Calculated properties

Pb2Sn2SSe3 (P4mm), Bi_{Se} (site 2 of 3), 1 in 12 by DFT-r2SCAN (remark: doubtful) → total magnetization of the cell 0.442 μB, largest atomic spin magnetic moment 0.082 μB
chalcopyrite silver indium sulfide, Mo_{In}, 1 in 8 by mTASK → total magnetization of the cell 1 μB, largest atomic spin magnetic moment 0.862 μB
zincblende gallium nitride (F-43m), Co_{Ga}, 1 in 16 by DFT (LDA) → total magnetization of the cell 3.998 μB, largest atomic spin magnetic moment 2.560 μB
K2CrOF5 (Cmcm), S_{F} (site 2 of 3), 5% S by r2SCAN+rVV10 → total magnetization of the cell 5 μB, largest atomic spin magnetic moment 2.302 μB
Cs2GeF2Cl4 (I4/mmm), Ga_{Ge}, 1 in 4 by DFT-PBEsol (remark: doubtful) → total magnetization of the cell 0.315 μB, largest atomic spin magnetic moment 0.030 μB
YAgZrS4 (Imma), Bi_{S} (next to 1 Ag, 2 Y and 1 Zr), 1 in 16 by DFT (LDA) (remark: doubtful) → total magnetization of the cell 0.206 μB, largest atomic spin magnetic moment 0.076 μB
TiMnGaC (P63mc), neutral Mn_{i}, 32-atom cell by DFT-PBEsol (remark: doubtful) → total magnetization of the cell 7.814 μB
Mg6CrNiO8 (P4/mmm), neutral V_{Mg} (site 1 of 3), 32-atom cell by HISS → total magnetization of the cell 10 μB, largest atomic spin magnetic moment 2.655 μB
ScZr2Al (P4/mmm), Mn_{Zr}, 1 in 16 by HISS (remark: doubtful) → total magnetization of the cell 0.650 μB
akimotoite (magnesium metasilicate), Y_{Mg}, 1 in 8 by r2SCAN+D3(BJ)-ATM (remark: doubtful: the run may have ended in a false, metastable or unconverged electronic or spin state) → total magnetization of the cell 0.926 μB, largest atomic spin magnetic moment 0.329 μB
LaScNiS3 (P21/m), P_{S} (4-fold site), 1 in 12 by mBEEF (remark: doubtful: the moment doesn't fit the electron count, so bands are partly filled on this k-mesh) → total magnetization of the cell 0.632 μB, largest atomic spin magnetic moment 0.269 μB
Ba3Ga3Si2NbO14 (P321), H_{O} (site 1 of 3), 7.14% H by PBEsol+SOC (remark: doubtful) → total magnetization of the cell 0.040 μB, largest atomic spin magnetic moment 0.037 μB